- Zr$_3$CoNiRhAl$_3$ (space group P-6): r²SCAN formation energy -0.71 eV/atom
- Au5Zn4Bi (space group P4/mmm): r²SCAN formation energy -0.13 eV/atom
- gamma-GaSe (space group R3m): r2SCAN+rVV10 (remark: doubtful: it includes the strain energy of another functional's geometry) formation energy -0.67 eV/atom; vs expt.: GaSe (phase not stated): formation enthalpy = -38 kcal/mol (298 K)
- ZrMoSi (space group P-62m): AM05 (remark: doubtful: it includes the strain energy of another functional's geometry) formation energy -0.70 eV/atom
- VMo2B2 (space group P4/mbm): HSE06 formation energy -0.67 eV/atom
- CoZn$_2$Al$_6$ (space group P-62m): r²SCAN formation energy -0.10 eV/atom
- CdTe (space group Pbca): r2SCAN+rVV10 formation energy -0.46 eV/atom; vs expt.: CdTe (F-43m): formation enthalpy = -92.5 kJ/mol (single crystal, 298 K)
- Sc2ZrSnB (space group P4/mmm): r²SCAN formation energy -0.65 eV/atom